When Cd2CsKPo2S [Cm, no. 8] is calculated with PBEsol (remark: doubtful), the mean electronic relative permittivity is 7.061 and the long-wavelength refractive index (mean over directions) is 2.657. When CsAuZnSe2 (cesium gold zinc selenide) [Cmme, no. 67] is calculated with r2SCAN+D4, the mean electronic relative permittivity is 5.322 and the long-wavelength refractive index (mean over directions) is 2.307.